Calculated properties

formula	symmetry	case	functional	remark	result	lab value
BaIn3Ni	I4mm	-	r²SCAN	-	energy above hull 90 meV/atom; cohesive energy 3.17 eV/atom; states at Fermi level 0.60 per eV per atom; unenhanced Sommerfeld coefficient 7.05 mJ/(mol K²); density 6.95 g/cm³	-
amorphous Al60B40 oxide	-	-	r²SCAN+rVV10	a learned potential made the glass	vibrational entropy at 300 K 1.52 k_B per atom; zero-point energy 107 meV/atom	-
Cu6Si2Y	P4/mmm	-	r²SCAN	-	energy above hull 40 meV/atom; cohesive energy 4.40 eV/atom; states at Fermi level 0.33 per eV per atom; unenhanced Sommerfeld coefficient 6.93 mJ/(mol K²); density 7.04 g/cm³	-
NaZn13	Fm-3c	-	r²SCAN	-	energy above hull 0.0 meV/atom; cohesive energy 1.53 eV/atom; states at Fermi level 0.11 per eV per atom; unenhanced Sommerfeld coefficient 3.5 mJ/(mol K²); density 6.60 g/cm³	-
Ba(IO3)2	C2/c	-	r²SCAN	-	vibrational entropy (50 K) 32.4 J/(mol K); vibrational entropy (100 K) 87.3 J/(mol K); vibrational entropy (200 K) 176.4 J/(mol K); vibrational entropy (298 K) 242.1 J/(mol K); vibrational entropy (600 K) 378.0 J/(mol K); vibrational entropy (1000 K) 486.9 J/(mol K)	standard entropy = 249 J/(mol K) (monoclinic)
Ir3RhSr2	R-3m	-	PBEsol+DMFT	-	electronic heat capacity coefficient γ 15.858 mJ/(mol K²)	-
IrCoNi2Si2	P4mm	on the lattice of IrPdNi2Si2	PBEsol+DMFT	-	electronic heat capacity coefficient γ 28.590 mJ/(mol K²)	-
ordered SnTe0.5Se1.5	Pm	-	r²SCAN+rVV10	-	isochoric heat capacity (50 K) 31.2 J/(mol K); isochoric heat capacity (100 K) 56.4 J/(mol K); isochoric heat capacity (200 K) 69.3 J/(mol K); isochoric heat capacity (298 K) 72.3 J/(mol K); isochoric heat capacity (600 K) 74.1 J/(mol K); isochoric heat capacity (1000 K) 74.7 J/(mol K)	-
Dy2FeGa8	P4/mmm	-	r²SCAN	-	energy above hull 16 meV/atom; states at Fermi level 0.32 per eV per atom; unenhanced Sommerfeld coefficient 8.4 mJ/(mol K²); density 7.93 g/cm³; net moment without 4f moments 0.00 μB per formula unit	-
Au4Ba3Ge2	C2/m	-	r²SCAN	-	energy above hull 41 meV/atom; cohesive energy 3.80 eV/atom; states at Fermi level 0.54 per eV per atom; unenhanced Sommerfeld coefficient 11.52 mJ/(mol K²); density 8.74 g/cm³; formation energy with spin-orbit coupling -0.741 eV/atom	-
LaOPZn	R-3m	-	r²SCAN	-	isochoric heat capacity (50 K) 21.6 J/(mol K); isochoric heat capacity (100 K) 50.8 J/(mol K); isochoric heat capacity (200 K) 79.6 J/(mol K); isochoric heat capacity (298 K) 89.2 J/(mol K); isochoric heat capacity (600 K) 96.8 J/(mol K); isochoric heat capacity (1000 K) 98.8 J/(mol K)	-
CuNi5	Cmmm	-	r²SCAN	-	energy above hull 40 meV/atom; cohesive energy 4.49 eV/atom; states at Fermi level 1.18 per eV per atom; unenhanced Sommerfeld coefficient 16.74 mJ/(mol K²); density 9.28 g/cm³	-